{"compound": "SrTh2H6", "space_group": "#71", "method": "derived from the RPA on the volume (on r²SCAN's orbitals)", "density (RPA) [g/cm³]": 7.39}